Computed values

r2SCAN+rVV10 run on Rb₂Ac₃AsS₄ (space group #166) finished: volume of the conventional unit cell (hexagonal axes) = 980.4 Å³, number of atoms in the cell = 30
r2SCAN+rVV10 run on FeSc₂TaS₆ (space group #12) finished: volume of the conventional unit cell (Z = 8) = 1666 Å³